Calculated properties

Rb2CdO2 [I4/mmm] / PBEsol / elastic Debye temperature: 192.9 K
Ga2AlN2P [Imm2] / PET-MAD-S 1.6 (machine-learned potential) / elastic Debye temperature: 583.8 K
Sr4MgO5 [I4/mmm] / PBEsol / elastic Debye temperature: 464.6 K
PdCu [Pmmn], on the lattice of PdAg / PBEsol / elastic Debye temperature: 228.2 K
NbSbO5 [P4/n] / PBEsol / elastic Debye temperature: 375.0 K
Y2ScZrP4 [P2/m] / PBEsol / elastic Debye temperature: 482.4 K
MgScIrRh [F-43m] / PBEsol / elastic Debye temperature: 363.4 K
FrScS2 [P6_3/mmc] / SG4 / elastic Debye temperature: 266.6 K
InBiS2 [R3m] / r2SCAN / elastic Debye temperature: 159.7 K
HfPtO4 [I4_1md] / PBEsol / elastic Debye temperature: 410.7 K